* FeB-type TiB: SCAN net magnetic moment 0.0 μB per atom
* rhombohedral Sc₄RhCo₂Hg in R-3m, #166, (0001) biaxial strain, ε_∥ = +2.4%, ε_⊥ = 0: DFT-PBEsol net magnetic moment 0.1 μB per atom
* monoclinic Ru₂O₂(SO₄) in P2/c, #13: r2SCAN+rVV10 net magnetic moment 0.0 μB per atom
* CsCl-type ZrCo(110), d_slab = 11.1 Å: MVS (remark: not the ground state) net magnetic moment 0.3 μB per atom
* paramontroseite VO2 in Pnma, +1.8% shear strain between [001] and [100]: DFT-r2SCAN net magnetic moment 0.3 μB per atom
* C15 TaCo2 in Fd-3m: DFT (LDA) net magnetic moment 0.0 μB per atom
* trigonal FePtPd₂ in P3m1, #156, up-up-down-down spin configuration: optB86b-vdW net magnetic moment 0.0 μB per atom
* Ba2Cu2PtO6 in R-3m: DFT-r2SCAN net magnetic moment 0.0 μB per atom
* CoCu8 in I4/mmm: DFT-HSE06 net magnetic moment 0.2 μB per atom
* triclinic Co₄TeO₈ in P-1, #2: r2SCAN+U net magnetic moment 0.1 μB per atom
* rhombohedral CoSnF₆ in R-3, #148: DFT-PBEsol net magnetic moment 0.4 μB per atom
* orthorhombic YFeAl₄ in Pmma, #51: DFT-r2SCAN net magnetic moment 0.0 μB per atom
* orthorhombic Ni₅Si in Cmmm, #65, ↑↓↑↓ spin stacking of (100) planes: DFT-PBEsol net magnetic moment 0.0 μB per atom
* tetragonal BeZnSn₂As₄ in I-4, #82: HSEsol net magnetic moment 0.0 μB per atom
* rhombohedral MgMn₆Se₅Te₂ in R3m, #160: DFT-r2SCAN (remark: not the ground state) net magnetic moment 2.1 μB per atom
* monoclinic Cu₂RhO₂F in P2₁/m, #11: r2SCAN+U net magnetic moment 0.0 μB per atom
* CrNiSi in Pnma, spins 90° spiral: DFT-r2SCAN net magnetic moment 0.0 μB per atom
* monoclinic KRuO₃ in P2₁/c, #14: DFT (LDA) (remark: doubtful: the k-mesh, or the interpolation on it, may be too coarse) net magnetic moment 0.0 μB per atom
* In2SiS5 in Pc: r2SCAN+rVV10 net magnetic moment 0.0 μB per atom
* Rb2PuBr6 in P21/c: r2SCAN+U net magnetic moment 0.0 μB per atom
* cubic Cr₄InTe₈ in F-43m, #216, noncollinear tetrahedral spin configuration: DFT-PBEsol net magnetic moment 0.0 μB per atom
* monoclinic Mn₅Co₂(110) in C2/c, #15, d_slab = 7.9 Å: SOGGA (remark: doubtful) net magnetic moment 0.2 μB per atom
* cubic Fe₂₂ZnC₆ in Fm-3m, #225: DFT-r2SCAN net magnetic moment 1.8 μB per atom
* monoclinic NbMo₃Co₄Si₄ in Cm, #8: DFT-r2SCAN net magnetic moment 0.0 μB per atom